Simulation summary

r2SCAN+rVV10 predicts that the neutral zinc vacancy in ordered Cd<sub>0.8</sub>Zn<sub>0.2</sub>Te [No. 160] (zinc-rich environment) has a formation enthalpy of 2.55 eV.

r2SCAN meta-GGA gives Al<sub>7</sub>AuBa<sub>2</sub> [No. 115] a minimum Al–Al interatomic distance of 2.67 Å, a nearest-neighbour Au–Al distance of 2.67 Å and a nearest-neighbour Ba–Al distance of 3.47 Å.

r2SCAN+rVV10 gives La<sub>2</sub>S<sub>2</sub>ScTe<sub>2</sub> [No. 139] an ε<sub>1</sub> at 633 nm of 9.0 and an imaginary part of the dielectric function at 633 nm of 1.8.

DFT (PBEsol) predicts that CaCo2P2 [I4/mmm] has a plasma frequency of the majority-spin carriers of 3.0 eV, a majority-spin density of states at the Fermi level of 0.34 per eV per atom, a λ<sub>ep</sub> for majority-spin carriers of 0.42, an electron–phonon transport coupling constant λ<sub>tr</sub> for majority-spin carriers of 0.44, a spin-resolved plasma frequency (minority channel) of 2.6 eV and a minority-spin density of states at the Fermi level of 0.18 per eV per atom.

DFT (PBEsol) predicts that LaAuSbBi [Pmm2] (remark: doubtful) has a mean density of states in a window of roughly ±0.2 eV centred on E<sub>F</sub> of 0.356 states/eV per atom.

rVV10 gives ordered Mg<sub>1.5</sub>Zn<sub>0.5</sub>SnO<sub>3</sub> [No. 6] a lowest optical phonon frequency at Γ (imaginary shown as negative) of 71.93 cm^-1.

HSE06 + spin-orbit coupling predicts that BaRh<sub>2</sub>Si<sub>9</sub> [No. 15] has an undoped Seebeck coefficient along the third-best conducting direction at room temperature of 129 uV/K, an undoped Seebeck coefficient along the third-best conducting direction at 600 K of -5 uV/K and an undoped Seebeck coefficient along the third-best conducting direction at 900 K of -37 uV/K.

r2SCAN+rVV10 predicts that Na2CeSbSe4 [P2/m] has an E(VB) − E(VB−1) in the spin channel of the valence-band maximum of 0.94 eV and a splitting between the highest spin-up and highest spin-down valence states of 0.95 eV.

r2SCAN+U+rVV10 predicts that Cu2MoO4(SeO3) [P21/c] has a hull distance of 19 meV/atom and a theoretical density of 4.69 g/cc. Measurements on it find a density of 4.607 g/cm³ (calculated from unit cell, X-ray).

r2SCAN meta-GGA gives Fe<sub>77</sub>W<sub>8</sub>B<sub>15</sub> metallic glass (at.%) (remark: a learned potential made the glass) a phonon heat capacity C<sub>v</sub>(500 K) in the harmonic approximation of 0.396 J g⁻¹ K⁻¹ and a phonon heat capacity C<sub>v</sub>(600 K) in the harmonic approximation of 0.402 J g⁻¹ K⁻¹.

r2SCAN meta-GGA gives La<sub>2</sub>O<sub>4</sub>Sr [No. 227] (T = 300 K) a frequency at which the normalised accumulated lattice thermal conductivity reaches 50% of 41 cm^-1 and a frequency at which the normalised accumulated lattice thermal conductivity reaches 90% of 105 cm^-1.

SCAN gives FeNi6Ge [P4/mmm] (-0.8% uniaxial strain along [001]) a magnetization M of 0.79 μ_B/atom.